Simulation summary

Ni9PtMn2 (No. 123) by DFT (PBEsol) → unit cell volume 133.4 Å³, number of atoms in the cell 12
Al4Fe2Be5 (No. 12) by rSCAN → volume of the conventional unit cell (22 atoms) 244.3 Å³, volume per atom 11.10 Å³
PtCoFe (No. 156) by DFT (PBEsol) → unit cell volume 37.75 Å³, number of formula units Z 1, volume per atom 12.58 Å³
CsNaPdP2 (Cmcm) by r2SCAN+rVV10 → cell volume 543.8 Å³, number of atoms in the cell 20
L10 AlTi by DFT (r2SCAN) → cell volume V 32.18 Å³, number of atoms in the cell 2
AuCsTe2 (No. 63) by hybrid DFT (HSE06) → volume of the conventional unit cell (16 atoms) 837.4 Å³, volume per atom 52.34 Å³
In3Cu3Ni4 (No. 10) by DFT (PBEsol) → unit cell volume 147.9 Å³, number of formula units Z 1, volume per atom 14.79 Å³
Y3Sc2InN6 (Cm) by DFT (PBEsol) → unit-cell volume 312.1 Å³, number of atoms in the cell 24